First-principles data

Task: estimate the r2SCAN+rVV10 result for trigonal PbMnTeO6 (P312, No. 149).
Answer: unit-cell volume (Z = 1) 120.9 Å³